{"formula": "MnSbSe4", "sg": "P2/m", "case": "at 300 K", "xc": "r²SCAN+rVV10", "remark": "metallic, and in good metals electrons carry most of the heat; the lattice part leaves out scattering by electrons, so may be too high", "lattice heat conductivity [W/m-K]": 6.3, "phonon thermal conductivity of the isotopically pure crystal [W/m-K]": 6.5, "polycrystalline lattice thermal conductivity (100 nm grain size) [W/m-K]": 4.3, "phonon thermal diffusivity D_ph [mm²/s]": 3.8, "constant-volume heat capacity [MJ/(m³ K)]": 1.67, "heat-capacity-weighted relative anharmonic linewidth (% of phonon frequency)": 1.2}
{"formula": "Ga₆Se₅S", "sg": "No. 156", "xc": "rev-vdW-DF2", "K_0 [GPa]": 30}
{"formula": "La₂HfN₂Se₂", "sg": "No. 139", "xc": "DFT (r2SCAN)", "unsigned quadrupole coupling constant (QCC) of Hf [MHz]": 5241, "position of the highest-frequency peak in the hafnium NQR spectrum [MHz]": 1123, "EFG V_zz (N) [×10²¹ V/m²]": -4.02, "N quadrupolar asymmetry parameter η_Q": 0.40, "unsigned quadrupole coupling constant (QCC) of N [MHz]": 1.99, "position of the highest-frequency peak in the nitrogen NQR spectrum [MHz]": 1.69}
{"formula": "ZrTaAs", "sg": "No. 62", "xc": "DFT (r2SCAN)", "nearest-neighbour Ta–As distance [Å]": 2.62, "nearest-neighbour Zr–As distance [Å]": 2.77}
{"formula": "CH₃CsN₂O", "sg": "No. 19", "case": "holes in the valence band", "xc": "HSE06+SOC", "remark": "The holes are so heavy that they may hop rather than move in bands, which the calculation assumes", "Seebeck coefficient at 300 K and a carrier concentration of 1e+18 cm⁻³ [μV/K]": 694, "Seebeck coefficient at 300 K and a carrier concentration of 1e+19 cm⁻³ [μV/K]": 496, "Seebeck coefficient at 300 K and a carrier concentration of 1e+20 cm⁻³ [μV/K]": 302, "Seebeck coefficient at 300 K and a carrier concentration of 1e+21 cm⁻³ [μV/K]": 131}
{"formula": "2H-MoS2", "sg": "P63/mmc", "case": "interstitial Mo, in the growth that favours it most", "xc": "r²SCAN+rVV10 with HSE06 band edges", "remark": "further charges may be stable", "E_form at the VBM (q = -3) [eV]": 8.33}
{"formula": "TlMo(AsO₄)₂", "sg": "No. 2", "xc": "r²SCAN+U", "formation energy from the elements [eV atom⁻¹]": -1.49}
{"formula": "Ca2HfVO6", "sg": "P21/c", "xc": "r²SCAN+U", "single-axis rms displacement u_rms (Ca, 298 K) [Å]": 0.084, "single-axis rms displacement u_rms (Hf, 298 K) [Å]": 0.057, "single-axis rms displacement u_rms (V, 298 K) [Å]": 0.059, "single-axis rms displacement u_rms (O, 298 K) [Å]": 0.080}
{"formula": "MgCd₂ZnS₄", "sg": "No. 82", "case": "(102) surface plane", "xc": "r²SCAN+rVV10", "γ_surf [J/m2]": 0.66}
{"formula": "Zr₂Au₂C", "sg": "No. 166", "case": "same cell size and shape as Ti₂Au₂C", "xc": "DFT (r2SCAN)", "K_0 [GPa]": 270}
{"formula": "Mg₃V₂O₈", "sg": "No. 166", "xc": "DFT (r2SCAN)", "valence-band hole effective mass within the ab plane [m0]": 6.8, "hole effective mass along the c axis [m0]": 1.6}
{"formula": "FePO₄·H₂O", "sg": "No. 15", "xc": "r²SCAN+U", "c_v at 298 K [kJ/(kg K)]": 0.737}